With LDA, we obtain for BeCdSn2As4 (I-4, tetragonal) a cell volume of 384.1 Å³ and a number of atoms in the cell of 16. With PET-OMat-S (machine-learned potential), we obtain for La3Rh2 (R-3) a volume of the unit cell (hexagonal axes) of 1207 Å³ and a number of atoms in the cell of 45. Calculations on Ca3MgAg8 (R3m, rhombohedral) with r²SCAN yield a volume of the conventional unit cell (hexagonal axes, 36 atoms) of 765.7 Å³ and a volume per atom of 21.27 Å³. With r²SCAN+U, we obtain for LiMgMnMoO4 (I-4m2, tetragonal) a volume of the conventional unit cell of 161.6 Å³ and a number of atoms in the cell of 16. With EAM (force field), we obtain for Pt (Fm-3m) a unit cell volume of 60.24 Å³ and a number of atoms in the cell of 4. With PBEsol, we obtain for PtAuAg2 (C2/m) a unit cell volume of 129.4 Å³, a number of atoms in the cell of 8 and a volume per atom of 16.18 Å³. Calculations on Ba2MgAg3Zn4 (P-4m2) with r²SCAN yield a volume of the conventional unit cell of 237.7 Å³ and a number of atoms in the cell of 10. Calculations on Cd4ZnS5 (R3m, rhombohedral) with r²SCAN yield a volume of the conventional unit cell (hexagonal axes) of 725.5 Å³ and a number of formula units Z of 3. With r²SCAN+rVV10, we obtain for BaSn3Sb4 (Pnma) a volume of the conventional unit cell of 1080 Å³ and a number of formula units Z of 4. Calculations on chalcopyrite AgAlS2 with PBEsol yield a unit cell volume (Z = 4) of 330.8 Å³. Calculations on HfIr2Ga (Fmmm, orthorhombic) with r²SCAN yield a unit cell volume of 249.2 Å³ and a number of formula units Z of 4. Calculations on K2NaInSb2 (Cmce, orthorhombic) with r²SCAN+rVV10 yield a volume of the conventional unit cell of 1597 Å³ and a number of formula units Z of 8. Calculations on La4Pt3O10 (I4/mmm, tetragonal) with MACE-MPA-0 (machine-learned potential) yield a unit-cell volume (Z = 2) of 476.3 Å³. With AM05, we obtain for SrVF6 (R-3m, rhombohedral) a unit cell volume (hexagonal axes, Z = 3) of 308.7 Å³ and a volume per atom of 12.86 Å³. With SevenNet-0 (machine-learned potential), we obtain for V4ZnC2S (P-6m2) a unit cell volume (8 atoms) of 92.95 Å³ and a volume per atom of 11.62 Å³. Calculations on MgTiNb2 (P63/mmc, hexagonal) with r²SCAN yield a volume of the conventional unit cell (Z = 2) of 148.9 Å³. With r²SCAN, we obtain for Sc2Ni8ZnAu (P-4m2, tetragonal) a cell volume V (Z = 1) of 152.2 Å³. With r²SCAN+U, we obtain for Nd3Ti3O8Se2 (P21/m, monoclinic) a conventional cell volume of 492.5 Å³ and a number of atoms in the cell of 32. With PBEsol, we obtain for rock-salt NaCl a unit cell volume (Z = 4) of 175.9 Å³. With r²SCAN, we obtain for CaCu2SiO4 (I-42m) a conventional cell volume of 186.0 Å³, a number of formula units Z of 2 and a volume per atom of 11.63 Å³. Calculations on CsFe2As2 (I4/mmm, tetragonal) with PBEsol yield a volume of the conventional unit cell of 209.3 Å³, a number of atoms in the cell of 10 and a volume per atom of 20.93 Å³. With r²SCAN+rVV10, we obtain for trigonal GeSb4Te7 a unit cell volume of 379.9 Å³ and a number of atoms in the cell of 12. Calculations on Y5Se7 (C2/m) with PBEsol yield a unit-cell volume of 601.4 Å³ and a number of formula units Z of 2. Calculations on Sb2O3 (P-3m1) with PW91 yield a unit cell volume (5 atoms) of 72.78 Å³. Calculations on V2TaIr (P42/mmc, tetragonal) with HSE06 yield a unit cell volume (8 atoms) of 117.0 Å³ and a volume per atom of 14.63 Å³. Calculations on Rb2AuCuSe2 (C2/m, monoclinic) with WC yield a unit cell volume of 406.5 Å³ and a number of formula units Z of 2. Calculations on BaTeF (P21/c) with r²SCAN yield a unit cell volume (12 atoms) of 364.2 Å³. Calculations on HfSn2Se6 (C2/m) with r²SCAN+rVV10 yield a unit cell volume of 472.3 Å³ and a number of formula units Z of 2. With r²SCAN, we obtain for KCoS2 (I-4m2) a volume of the unit cell (8 atoms) of 173.5 Å³. With rev-vdW-DF2, we obtain for MnTe2 (R-3m, rhombohedral) a conventional cell volume (hexagonal axes, 18 atoms) of 455.3 Å³. Calculations on ScRhIr2 (P4/mmm, tetragonal) with r²SCAN yield a volume of the conventional unit cell (Z = 1) of 59.82 Å³. With r²SCAN, we obtain for PbIrPAs (P3m1, trigonal) a conventional cell volume of 100.3 Å³ and a number of atoms in the cell of 4.